Calculated properties

Task: estimate the r2SCAN result for HfFeIrGa in F-43m, cubic.
Answer: lattice constant a 6.149 Å

Task: estimate the r2SCAN result for Rb2BaP2O7 in R32, rhombohedral.
Answer: electrons per atom (filled shells, O 2p) 5.1 and band centre from the valence band top (filled shells, O 2p) -2.30 eV

Q: What does r2SCAN+rVV10 give for Ca2Ag3USe6 in C2/m, monoclinic?
A: The electron density of states mass is 4.1 m_e, the effective density of conduction states at 300 K is 2.1e+20 per cm³, the distance to the next conduction band of its spin is 0.04 eV, the hole mass is 1.4 m_e, the hole density of states mass is 4.3 m_e and the effective density of valence states at 300 K is 2.2e+20 per cm³.

Task: estimate the HSE06 + SOC result for holes in tantalum triselenide in P21/m, monoclinic.
Answer: Seebeck coefficient at 900 K (doping 1e+18 per cm³) 2 μV/K, Seebeck coefficient at 900 K (doping 1e+19 per cm³) 5 μV/K, Seebeck coefficient at 900 K (doping 1e+20 per cm³) 27 μV/K and Seebeck coefficient at 900 K (doping 1e+21 per cm³) 72 μV/K

Task: estimate the r2SCAN result for K2PbSnO4 in Pmn21, orthorhombic.
Answer: electron density of states mass 1.2 m_e, effective density of conduction states at 300 K 3.4e+19 per cm³, distance to the next conduction band 0.00 eV, hole mass 1.0 m_e, hole density of states mass 8.0 m_e and effective density of valence states at 300 K 5.7e+20 per cm³

Q: What does r2SCAN give for CsK2TaO4 in I-42m, tetragonal?
A: The quadrupole coupling size (K) is 6.39 MHz, the highest NQR line (K) is 3.20 MHz, the field gradient Vzz (Ta) is 4.23 ×10²¹ V/m², the field gradient's asymmetry (Ta) is 0.00, the quadrupole coupling size (Ta) is 324 MHz and the highest NQR line (Ta) is 69.5 MHz.

Q: What does r2SCAN+rVV10 give for C16H14CuN8 in P21/c, monoclinic?
A: The magnetisation is 0.033 T.

Q: What does r2SCAN+rVV10 give for ordered Sr0.5Ca0.5Y2S4 in R3m, rhombohedral?
A: The energy of formation is -2.3 eV/atom.

Task: estimate the r2SCAN result for LaY2O4 in Cmcm, orthorhombic.
Answer: density 6.098 g/cm³, mean distance to the nearest neighbour 2.299 Å, lattice constant a 3.354 Å, lattice constant b 11.21 Å, lattice constant c 11.03 Å and mean distance from the Y site to its 6 nearest neighbours 2.322 Å

Task: estimate the PBEsol result for WC-type hafnium monosulfide (-2.4% biaxial strain parallel to (11-20)).
Answer: density of states within about 0.2 eV of the Fermi level 0.066 states/eV per atom, energy relative to the unstrained cell 18.16 meV/atom and mean in-plane stress, positive in tension -7.520 GPa

Task: estimate the r2SCAN+rVV10 result for WTeSe in P-3m1, trigonal.
Answer: bulk modulus 43 GPa

Measurements on SrFeO3 (Pm-3m) find an ordered moment of 2.7 μB (cubic perovskite, for Fe, 77 K, stoichiometric, helical order).
Q: What does WC give for cubic perovskite strontium ferrate(IV)?
A: The density of states within about 0.4 eV of the Fermi level is 0.232 states/eV per atom, the spin polarisation near the Fermi level is -28.00 % and the largest spin moment on one atom is 2.671 μB.

Task: estimate the r2SCAN+rVV10 with HSE06 band edges result for V_O in mercury(II) hydroxide nitrate in P21/c, monoclinic (Wyck. 4e, frac. coords [0.44, 0.2, 0.5]) (remark: further charges may be stable).
Answer: zero phonon line (electron capture at charge +1) 2.37 eV, relaxation energy (electron capture at charge +1) 1.31 eV, mean phonon energy (electron capture at charge +1) 95 meV, classical barrier to nonradiative capture (electron capture at charge +1) 0.22 eV, emission peak if radiative (electron capture at charge +1) 1.07 eV and emission width at 300 K (electron capture at charge +1) 0.85 eV

Task: estimate the r2SCAN result for Ni2FeTe2 in P21/m, monoclinic.
Answer: states at the Fermi level 0.44 per eV per atom

Q: What does r2SCAN give for BaMg2AgAu4 in R-3m, rhombohedral?
A: The mean interband ε2 from 800 to 2500 nm is 37.

Q: What does r2SCAN+rVV10 give for Ca2InS3 in P-3m1?
A: The energy of formation is -1.7 eV/atom.

Task: estimate the PET-OMAD-S (machine-learned potential) result for SrMgRh2N2 in P4/mmm.
Answer: lowest optical phonon at the zone centre (negative if imaginary) -50.27 cm⁻¹

Q: What does r2SCAN give for Y2SiAs in Cmcm, orthorhombic?
A: The electrons per atom (filled shells, Y 4d) is 2.1, the electrons per atom (filled shells, Si 3p) is 3.0, the band centre from the Fermi level (filled shells, Si 3p) is -2.93 eV, the electrons per atom (filled shells, As 4s) is 1.5, the band centre from the Fermi level (filled shells, As 4s) is -10.79 eV and the electrons per atom (filled shells, As 4p) is 3.9.

Task: estimate the r2SCAN result for C_S (site 8 of 8) in zinc(II) sulfide in P3m1, trigonal (1/24 substitution).
Answer: substitution energy 6.3 eV

Task: estimate the HSE06 result for Hf4RuAlC2 in P-6m2, hexagonal.
Answer: volume 16 Å³/atom

Task: estimate the PBEsol result for GaAl2N3 in P-3m1 (+1% uniaxial strain along [11-20]).
Answer: energy relative to the unstrained cell 1.191 meV/atom and uniaxial stress, positive in tension 4.702 GPa

Task: estimate the r2SCAN result for Hg4S2SeTe in Amm2 (on the lattice of Cd4S2SeTe).
Answer: mean distance to the nearest neighbour 2.606 Å and mean distance from the Hg site to its 4 nearest neighbours 2.649 Å

Q: What does r2SCAN give for P2O5 in Fdd2?
A: The hole mass (along c) is 5.5 m_e, the hole mass (along b) is 12 m_e and the hole mass (along a) is 26 m_e.

Task: estimate the HSE06 result for Cs2K4Pd3C6 in C2/m, monoclinic.
Answer: computed band gap 2.4 eV

Task: estimate the r2SCAN result for ordered In0.4Al0.6As in I-4m2, tetragonal (at a pressure of 1 GPa) (remark: without LO-TO splitting).
Answer: top optical phonon 380 cm-1

Q: What does mBEEF give for Ba3Bi2N7 in I4/mmm?
A: The computed band gap is 0.0 eV.

Task: estimate the r2SCAN result for BaYFe2O5 in P4/mmm, tetragonal (remark: not the ground state).
Answer: computed band gap 0.0 eV

Task: estimate the PET-OMat-S (machine-learned potential) result for ZrPtSi in P63mc, hexagonal.
Answer: energy of formation -1.0 eV/atom

Q: What does r2SCAN give for MgMoRh2 in P4/mmm?
A: The bulk modulus is 178 GPa.

Q: What does r2SCAN+rVV10 give for Ba3Au2Bi2 in C2/m, monoclinic?
A: The nearest neighbours (Au–Au) is 2.82 Å, the nearest neighbours (Au–Bi) is 3.07 Å and the nearest neighbours (Ba–Au) is 3.26 Å.

Q: What does HSE06 give for a vacancy of Sn next to interstitial H in rutile SnO2 in P42/mnm (remark: the host may rearrange around v_Sn–H_i(0); v_Sn–H_i can rearrange into a lower defect)?
A: The transition level above valence band (0/-2) is 1.89 eV and the transition level below conduction band (0/-2) is 0.95 eV.

Q: What does r2SCAN give for Y2Ni3AuSn4 in P-4m2, tetragonal?
A: The colour CIELAB (L*) is 74, the colour CIELAB (a*) is -1, the colour CIELAB (b*) is 2 and the colour CIELAB (C*) is 3.